First-principles data

Ba2Y(CO3)2F3 (Pbcn), V_O defect, site 8d at 0.2 0.12 0.86 by DD-RSH-CAM (remark: further charges may be stable) → double acceptor level (−/2−) above Ev 8.96 eV, double acceptor level (−/2−) below Ec 1.16 eV
Ba3Rh2HfO9 (P-3m1) by r²SCAN → saturation magnetisation μ_0M_s 0.12 T, electron spin polarisation at εF -100 %
amorphous IGZO (In:Zn:Ga = 59:34:7) by r²SCAN with HSE06's shift (remark: a learned potential made the glass) → refractive index at a wavelength of 633 nm 2.125
Fe7Ni2 (P-3m1) by r²SCAN → slope of ln(magnetic moment) vs. ln(volume) 0.43, bulk modulus 187 GPa
F-43m GaP(110) on Pna21 ZnSiN2(010) by r²SCAN+rVV10 with HSE06 band edges → VBO (film relative to the substrate) 1.58 eV, CBO (film relative to the substrate) -1.09 eV
amorphous Si4N2O5, electrons trapped by the film itself by HSE (remark: this method missed its lab check in oxides; a learned potential made the glass; HSE06 spreads holes too much in silica) → standard deviation over sites of the vertical charge transition level above the VBM, charge -1 to 0 1.35 eV, standard deviation over sites of the vertical charge transition level above the VBM, charge -2 to -1 0.71 eV
Cd7Al (Fm-3m) by HSE → bulk modulus B 52 GPa
AcBrClF (R3m) by r²SCAN+rVV10 → mean phonon frequency ⟨ω⟩ for Ac atoms 93 cm-1, mean phonon frequency ⟨ω⟩ for Br atoms 100 cm-1, mean phonon frequency ⟨ω⟩ for Cl atoms 163 cm-1, mean phonon frequency ⟨ω⟩ for F atoms 267 cm-1